Calculated properties

## trigonal BaAs₂O₆ (No. 162)
r2SCAN results
bulk modulus: 120 GPa

## triclinic BaCu₄N₂ (No. 2)
r2SCAN results
maximum atomic magnetic moment μ_max: 0.22 μB
saturation magnetic polarisation Js: 0.00 T
magnitude of the spin polarisation P at the Fermi energy: 0.00 %
E(lowest non-FM order) − E(FM): -32 meV per magnetic atom

## orthorhombic InP₄N₇ (No. 31)
r2SCAN+SOC results
valence-band spin splitting Δv: 2 meV
conduction band spin-splitting energy: 0.00 meV

## Rh4SiP (R-3m)
r2SCAN results
ΔEf: -0.81 eV/atom

## tetragonal Ga₂SiSe (No. 122), (100) biaxial strain, ε = +1%
r2SCAN results
total energy per atom referenced to zero strain: 1.416 meV atom⁻¹
⟨σ∥⟩ (tension positive): 0.968 GPa

## Zr2Au3Ga (Fmmm)
r2SCAN results
bulk modulus: 144 GPa

## monoclinic C₅H₈NO₃PS (No. 14)
DD-RSH-CAM results
computed bandgap: 5.80 eV

## Fd-3m LaNi2(100) on P-3m1 SrZn2As2(0001)
r2SCAN+rVV10 results
shortest film–substrate distance: 2.41 Å
interface dipole: -1.74 eV